Computed values

According to r2SCAN+rVV10, triclinic W₂O₃I₂Br₂ (P1, No. 1) has a unit cell volume of 441.4 Å³, a number of atoms in the cell of 18 and a volume per atom of 24.52 Å³.
According to PW91, fluorite-type CoSi2 (Fm-3m) has a unit cell volume of 155.1 Å³, a number of atoms in the cell of 12 and a volume per atom of 12.93 Å³.
At the PET-OMat-S (machine-learned potential) level, monoclinic PtNi₃Si₄ (Pm, No. 6) shows a volume of the unit cell (8 atoms) of 103.7 Å³.
At the GGA-PBE level, cubic sodium tetraselenophosphate shows a volume of the conventional unit cell (Z = 2) of 402.7 Å³ and a volume per atom of 25.17 Å³.
According to r²SCAN, orthorhombic Ra₂CuCd (Cmcm, No. 63) has a unit-cell volume of 638.9 Å³ and a number of atoms in the cell of 16.
According to r2SCAN+rVV10, tetragonal Na₅At₄Cl (I4/mmm, No. 139) has a unit cell volume (20 atoms) of 667.0 Å³.
At the HISS level, monoclinic Sn₂GeSi (C2/m, No. 12) shows a unit-cell volume of 433.1 Å³ and a number of formula units Z of 4.
At the r²SCAN level, tetragonal TiCrMn (I4mm, No. 107) shows a cell volume V of 74.89 Å³ and a number of atoms in the cell of 6.
At the PET-MAD-S 1.6 (machine-learned potential) level, hexagonal NaZn₃Al (P6/mmm, No. 191) shows a cell volume (Z = 2) of 172.6 Å³ and a volume per atom of 17.26 Å³.
According to GGA-PBEsol, orthorhombic MnFeGe (Pmmn, No. 59) has a cell volume (Z = 2) of 75.61 Å³ and a volume per atom of 12.60 Å³.
At the GGA-PBEsol level, Ca2ZnSSe2 (Cmc21) shows a cell volume of 645.6 Å³ and a number of atoms in the cell of 24.
According to SevenNet-l3i5 (machine-learned potential), orthorhombic Hf₃ZrO₈ (Cmmm, No. 65) has a cell volume V of 264.5 Å³ and a number of formula units Z of 2.
According to r2SCAN+rVV10, CsErS2 (R-3m) has a unit-cell volume (hexagonal axes) of 335.5 Å³ and a number of atoms in the cell of 12.
At the r²SCAN level, rhombohedral germanium telluride shows a unit cell volume (hexagonal axes, 6 atoms) of 167.9 Å³.
According to r²SCAN, monoclinic lutetium sulfide (C2/c, No. 15) has a cell volume V (Z = 4) of 477.6 Å³.
At the GGA-PBEsol level, α-Ta5Si3 (I4/mcm) shows a cell volume (Z = 4) of 499.8 Å³.